Simulation summary

Compound  Symmetry  Theory  Remark  Volume [Å³/atom]
NiFe3O6  Cmmm, No. 65  r2SCAN+rVV10  not the ground state  9
Ti2SnSi3C6  P1  r2SCAN meta-GGA  -  12
Y2Mo2Ge2C  C2/m  r2SCAN meta-GGA  -  18
EuCu2Al  R-3m, No. 166  r2SCAN meta-GGA  -  20